{"compound": "YB2C2", "space_group": "P4/mbm", "system": "(001) surface", "method": "DFT (r2SCAN)", "remark": "on (001), next to Y", "final-state energy for H₂ dissociation onto adjacent sites (r2SCAN) [eV]": -2.95}
{"compound": "PbBaOTe", "space_group": "C2/m, No. 12", "system": "(0 0 1) surface plane", "method": "DFT (r2SCAN)", "remark": "on (001), next to Ba, O and Pb", "final-state energy for H₂ dissociation onto adjacent sites (r2SCAN) [eV]": 0.99}